Computed values

Sr2IrPtZn6 [Fm-3m]; DFT (r2SCAN); ε″ (interband, 3 eV): 13; ε″ (interband, 5 eV): 7.7
ordered Mg0.5Cd0.5O [Cm], V_Cd, at (0.51, 0, 0.51), Wyckoff 2a; r2SCAN with HSE06 band edges; (-2/-1) level relative to the valence band maximum: 2.01 eV; (-2/-1) level's depth below the conduction band minimum: 0.42 eV
TaVO5 [Pnma]; DFT (r2SCAN); electron density-of-states effective mass: 0.78 m_0; electron effective density of states (Nc) at 300 K: 1.7e+19 cm^-3; energy of the next conduction band above the lowest one: 0.08 eV; effective hole mass: 2.7 m_0; mh* (DOS): 5.8 m_0; valence-band effective DOS at 300 K: 3.5e+20 cm^-3
SrPdCuSbAs [P4/nmm]; DFT (r2SCAN); wavelength of the reflectance dip: 510 nm; reflectance at the dip minimum: 20 %